DFT results

We ran AFQMC on cohesion (against r2SCAN) on Sr(OH)Br (space group C2/m) and found that its change in cohesive energy on going from DFT to auxiliary-field QMC is 0.00 eV atom⁻¹.

We ran AFQMC on cohesion (against r2SCAN) on AgAsO3 (space group R-3) and found that its change in cohesive energy on going from DFT to auxiliary-field QMC is 0.04 eV atom⁻¹.

When anti-K2NiF4-type Ba4As2O is calculated with AFQMC on cohesion (against r2SCAN+rVV10), the change in cohesive energy on going from DFT to auxiliary-field QMC is -0.35 eV atom⁻¹.

We ran AFQMC on cohesion (against r2SCAN) on magnesium carbodiimide (space group R-3m) and found that its change in cohesive energy on going from DFT to auxiliary-field QMC is -0.08 eV atom⁻¹.